First-principles data

At the r²SCAN level, tetragonal Cd1 Cu1 I4 Na1 [I-4] shows a unit cell volume of 548.7 Å³ and a number of atoms in the cell of 14.